{"compound": "dinickel germanide/SiGe(110)", "method": "r2SCAN with HSE06 band edges", "Schottky barrier Φ_n [eV]": 0.56, "Schottky barrier Φ_p [eV]": 0.47}